Simulation summary

1. Na4La2TcReN8 (C2, no. 5): GGA-PBEsol average volume per atom 17.3 Å^3/atom